DFT results

Formula, Space group, Case, Functional, Remark, Result
YFe₄Ge₂ (yttrium iron germanide), "P4₂/mnm, tetragonal", -, DFT-r2SCAN, -, shortest Fe–Ge bond length 2.44 Å; shortest Y–Ge bond length 2.97 Å
Na2Mn2SnS6, C2/m, -, DFT-r2SCAN, -, absolute value of eQV_zz/h at the manganese nucleus 7.26 MHz; highest pure quadrupole resonance frequency of manganese 2.16 MHz; electric field gradient V_zz at Sn 10.4 ×10²¹ V/m²; quadrupole asymmetry parameter for tin 0.20
TlCa₃I₈ (thallium calcium iodide), "R3̄m, rhombohedral", -, r²SCAN+rVV10, -, density of states at the Fermi level with spin-orbit coupling 0.35 per eV per atom
intermetallic CoPt₂Al, "P4/mmm, tetragonal", "Pb on the Al site, site fraction 1/8", DFT-r2SCAN, "doubtful: the cells may be in different spin or electronic states, so their differences needn't come from the stated change", substitution energy 2.43 eV
intermetallic Sc₄RuNi, "I422, tetragonal", P = 4 GPa, PET-OMat-S (machine-learned potential), -, V/N 18.7 A^3/atom
melt-quenched amorphous Hf₀.₄₉Ti₀.₂₉Al₀.₂₂Ox, -, -, r²SCAN+rVV10, a learned potential made the glass, phonon heat capacity C_v(500 K) in the harmonic approximation 0.459 J g⁻¹ K⁻¹; phonon heat capacity C_v(600 K) in the harmonic approximation 0.477 J g⁻¹ K⁻¹
Ba₂P₂Se₆, "P2₁/c, monoclinic", "O on the Se site, 4e site, x = 0.15, y = 0.2, z = 0.96, in the growth limit that most favours the defect", r²SCAN+rVV10 with HSE06 band edges, further charges may be stable, formation energy (E_F = E_g/2) 0.58 eV
TiZrTaSe₆ (titanium zirconium tantalum selenide), "P3m1, trigonal", -, PET-OMat-S (machine-learned potential), doubtful: it includes the strain energy of another functional's geometry, ΔE_f -1.05 eV/atom
CuNiV₄O₁₂ (copper nickel vanadium oxide), "C2, monoclinic", -, r²SCAN+U, -, elastic tensor component C11 137 GPa; elastic tensor component C12 58.9 GPa; elastic tensor component C13 52.3 GPa; elastic tensor component C22 103 GPa; elastic tensor component C23 46.7 GPa; elastic tensor component C33 117 GPa
Lu₃AlO₆ (lutetium aluminum oxide), "R3̄, rhombohedral", "(112̄0) slab, terminated by half a layer of O over Lu, from the bulk band edges", DFT-HSE06, -, surface electron affinity (EA) 0.26 eV
intermetallic Y₂Pt₄ZnSn₃, "P4̄m2, tetragonal", -, DFT-r2SCAN, -, mass density 11 g/cm3
intermetallic ScMn₄Al₈, "I4/mmm, tetragonal", -, DFT-r2SCAN, "With all its spins parallel, the crystal lies 22 meV per spin above this order in r2SCAN, which is far less than in the model. So its spins don't follow the model, and none of these values can be relied on", mean Mn spin magnetic moment including the spin polarization it induces 2.34 μ_B
Cs₅AlH₈ (cesium aluminum hydride), "I4̄, tetragonal", -, r²SCAN+rVV10, -, distance to the convex hull 107 meV/atom; cohesion energy 2.10 eV/atom; mass density 2.93 g/cm3
intermetallic Ti₂Ni, "Fd3̄m, cubic", -, DFT-r2SCAN, -, magnetic transition temperature (MFA) 10 K; Weiss temperature 10 K; magnon energy bandwidth 39 meV
intermetallic CaLaCuGa, "F4̄3m, cubic", -, DFT-r2SCAN, -, optical reflectivity R at 450 nm 62 %; optical reflectivity R at 550 nm 60 %; optical reflectivity R at 633 nm 53 %; optical reflectivity R at 650 nm 52 %
Sc₂Ni₁₂Ge₇ (scandium nickel germanide), "P6̄, hexagonal", -, DFT-r2SCAN, -, mass density 7.93 g/cm3; energy relative to competing phases -8 meV/atom; cohesion energy 4.79 eV/atom; electronic DOS g(E_F) 0.38 per eV per atom